Simulation summary

MnLiSiO$_4$ (Cmcm) by DFT (r2SCAN) → volume of the conventional unit cell 271.9 Å³, number of formula units Z 4
FeLaBa$_2$O$_6$ (Fm$\bar{3}$m) by LC-ωPBE (remark: not the ground state) → unit-cell volume 579.9 Å³, number of formula units Z 4, volume per atom 14.50 Å³
delta-TiN by PET-OMat-S (machine-learned potential) → cell volume V (8 atoms) 76.98 Å³
TiSnPbSrO$_6$ (I$\bar{4}$) by DFT (LDA) → conventional cell volume 246.2 Å³, number of atoms in the cell 20
Nb$_6$Ti$_3$Se (Cmcm) by DFT (r2SCAN) → unit cell volume 700.0 Å³, number of formula units Z 4, volume per atom 17.50 Å³
AuZr$_2$Hf (P4/mmm) by MS-B86bl → unit-cell volume (4 atoms) 84.22 Å³
CdIn2S4 (Fd-3m) by MACE-MPA-0 (machine-learned potential) → volume of the unit cell 1326 Å³, number of formula units Z 8
WRbO$_3$ (Pm$\bar{3}$m) by DFT (r2SCAN) → unit cell volume 62.45 Å³, number of atoms in the cell 5
HgK$_2$Se (Fm$\bar{3}$m) by vdW-DF → cell volume V 520.4 Å³, number of atoms in the cell 16
HgCuSBr (Pmn2$_1$) by r2SCAN+D4 → unit cell volume 196.1 Å³, number of atoms in the cell 8
A15 V$_3$Si (Pm$\bar{3}$n) by MACE-MPA-0 (a learned potential that was trained on PBE), at its own relaxed structure and not DFT's → volume of the conventional unit cell (Z = 2) 101.5 Å³
SbN$_2$S$_2$ (C2/m) by rVV10 → cell volume V 232.1 Å³, number of formula units Z 2
AlLaLiPN$_4$ (I$\bar{4}$) by hybrid DFT (HSE06) → conventional cell volume (16 atoms) 186.1 Å³
Ta10VMo (I4/mmm) by SOGGA → unit cell volume (24 atoms) 408.8 Å³, volume per atom 17.03 Å³
Bi$_5$AgS$_8$ (F$\bar{4}$3m) by r2SCAN+rVV10 → unit cell volume (56 atoms) 1545 Å³
hcp Dy (P6$_3$/mmc) by LAK → conventional cell volume (2 atoms) 68.28 Å³
MoTiS$_2$Te$_2$ (P3m1) by SCAN+rVV10 → unit-cell volume 133.8 Å³, number of formula units Z 1
Pd$_2$Zr (Immm) by r2SCAN+rVV10 → unit cell volume 101.7 Å³, number of atoms in the cell 6
Ga$_2$AgAs (Cmc2$_1$) by r2SCAN+rVV10 → unit cell volume 1939 Å³, number of atoms in the cell 96, volume per atom 20.20 Å³
ordered W$_{0.5}$Mo$_{0.5}$Rh (P4/mmm) by DFT (LDA) → cell volume V (4 atoms) 56.35 Å³, volume per atom 14.09 Å³
La2NSeF (C2/m) by PET-MAD-S 1.6 (machine-learned potential) → unit-cell volume (Z = 4) 443.7 Å³
SbAs$_7$ (P1) by DFT (r2SCAN) → unit cell volume 203.8 Å³, number of formula units Z 1
Cu$_5$Ni$_2$ (C2/c) by DFT-PBEsol → unit cell volume (28 atoms) 310.9 Å³, volume per atom 11.10 Å³
CdZn3Se4 (P63mc) by r2SCAN+rVV10 → unit-cell volume 381.3 Å³, number of atoms in the cell 16
Sr3CaTe4 (Cmmm) by r2SCAN+D3(BJ) → conventional cell volume 572.5 Å³, number of formula units Z 2, volume per atom 35.78 Å³
NiAg$_4$Te$_4$ (P2$_1$/c) by r2SCAN+rVV10 → unit cell volume 1237 Å³, number of formula units Z 6, volume per atom 22.91 Å³
Co$_3$Fe$_2$Mn$_2$ (R3m) by DFT (r2SCAN) (remark: doubtful) → conventional cell volume (hexagonal axes) 260.9 Å³, number of formula units Z 3, volume per atom 12.43 Å³
Au$_2$Ni$_3$Hf (R3m) by DFT (r2SCAN) → cell volume (hexagonal axes, 18 atoms) 255.2 Å³, volume per atom 14.18 Å³
MgBaTe$_2$ (Cmcm) by DFT (r2SCAN) → cell volume V (16 atoms) 592.2 Å³, volume per atom 37.01 Å³
BaAu6Al (R-3m) by DFT (r2SCAN) → volume of the conventional unit cell (hexagonal axes) 540.5 Å³, number of formula units Z 3, volume per atom 22.52 Å³
InB$_4$N$_5$ (R3m) by DFT-PBEsol → unit cell volume (hexagonal axes) 225.6 Å³, number of atoms in the cell 30, volume per atom 7.521 Å³
AmRbO$_2$F$_2$ (R$\bar{3}$m) by DFT-PBEsol → unit cell volume (hexagonal axes, Z = 3) 306.6 Å³, volume per atom 17.04 Å³